## orthorhombic IrSe3Y in Pnma
HSE06+D3 results
total spin moment: 0.00 μB per formula unit

## monoclinic Ba2Cl6Zn in P21/c
r2SCAN+rVV10 results
total spin moment: 0.00 μB per formula unit

## hexagonal Co2NiPd in P-6m2
r2SCAN meta-GGA results
remark: another spin order may be lower
total spin moment: 4.87 μB per formula unit

## tetragonal GeMg2P4Sn in I-4
HSE06 hybrid DFT results
total spin moment: 0.00 μB per formula unit

## triclinic BeCd11MgO24Zn11 in P1
B3LYP results
total spin moment: 0.00 μB per formula unit

## rhombohedral ScSnTe2 in R-3m
r2SCAN meta-GGA results
total spin moment: 0.00 μB per formula unit

## tetragonal CsO8Rb2Ta in I-42m
r2SCAN meta-GGA results
total spin moment: 0.00 μB per formula unit

## tetragonal HgRaSr in I4mm
r2SCAN meta-GGA results
total spin moment: 0.00 μB per formula unit

## tetragonal NpTe2 in P4/nmm
HISS results
total spin moment: 4.02 μB per formula unit

## BaCrF6 in R-3m
r2SCAN meta-GGA results
total spin moment: 2.0 μB per formula unit

## cubic CMgSc3 in Pm-3m
r2SCAN meta-GGA results
total spin moment: 0.97 μB per formula unit

## monoclinic Al24Ge4O48SnTc in P2
r2SCAN meta-GGA results
remark: the magnetic order is undecided
total spin moment: 3.00 μB per formula unit

## monoclinic BaTeO3 (barium tellurite) in P21/m
r2SCAN meta-GGA results
total spin moment: 0.00 μB per formula unit

## emplectite (BiCuS2)
r2SCAN+rVV10 results
total spin moment: 0.00 μB per formula unit

## orthorhombic NaFeO2 (sodium ferrite) in Pna21
PBE0 results
total spin moment: 0.00 μB per formula unit

## monoclinic GeO8Ti3 in P2/m
HSEsol results
total spin moment: 0.00 μB per formula unit

## cubic Hf2IrZn in Fm-3m
r2SCAN meta-GGA results
total spin moment: 0.00 μB per formula unit

## AgBrCl4 in I4/mcm
r2SCAN+rVV10 results
total spin moment: 0.00 μB per formula unit

## monoclinic AlLa2Pd2 in C2/c
r2SCAN meta-GGA results
total spin moment: 0.00 μB per formula unit

## orthorhombic B3Co7Zn5 in Pmma
DFT (PBE) results
total spin moment: 0.00 μB per formula unit

## orthorhombic B2CoFe in Pmmn
r2SCAN meta-GGA results
total spin moment: 2.17 μB per formula unit

## hexagonal CsMnCl3 (caesium manganese chloride) in P63/mmc
r2SCAN+U+rVV10 results
total spin moment: 0.00 μB per formula unit

## AgPd2Al5O8(OH)2 in P2/m
r2SCAN meta-GGA results
remark: the magnetic order is undecided
total spin moment: 0.32 μB per formula unit

## monoclinic LiMnP2S6 in C2/c
r2SCAN+rVV10 results
total spin moment: 0.00 μB per formula unit